When TaScO4 (space group I-4m2, No. 119) is calculated with DFT (r2SCAN), the unit-cell volume is 158.9 Å³ and the number of atoms in the cell is 12. We ran DFT-PBEsol on Ag2GeO3 (space group P212121, No. 19) and found that its cell volume V is 336.4 Å³ and its number of atoms in the cell is 24. We ran DFT (r2SCAN) on In2CuO4 (space group Fd-3m, No. 227) and found that its conventional cell volume (Z = 8) is 710.5 Å³ and its volume per atom is 12.69 Å³. When AlFe8Ti3 (space group P3m1, No. 156) is calculated with DFT (r2SCAN), the volume of the conventional unit cell (12 atoms) is 156.8 Å³. When CuK2SbCl6 (space group Fm-3m, No. 225) is calculated with r²SCAN+rVV10, the conventional cell volume (Z = 4) is 1052 Å³ and the volume per atom is 26.29 Å³. When PdCoV2 (space group P4/mmm, No. 123) is calculated with DFT-PBEsol, the unit cell volume is 49.73 Å³, the number of atoms in the cell is 4 and the volume per atom is 12.43 Å³. We ran DFT-PBE on VK3O4 (space group Pmn21, No. 31) and found that its volume of the unit cell (Z = 2) is 333.9 Å³ and its volume per atom is 20.87 Å³. We ran DFT-PBEsol on CaSrSe2S2 (space group Pnc2, No. 30) and found that its unit cell volume is 280.6 Å³ and its number of formula units Z is 2. We ran DFT-PBE on LiI (space group P63/mmc, No. 194) and found that its conventional cell volume is 108.4 Å³, its number of atoms in the cell is 4 and its volume per atom is 27.11 Å³. We ran vdW-DF-cx on PtPdLi2H2 (space group P4/mmm, No. 123) and found that its volume of the unit cell (6 atoms) is 58.80 Å³. When LuBa2O5 (space group P1, No. 1) is calculated with DFT (r2SCAN), the unit cell volume is 543.4 Å³ and the number of atoms in the cell is 32. When Mg5B4 (space group Immm, No. 71) is calculated with DFT (r2SCAN), the cell volume (Z = 2) is 242.8 Å³.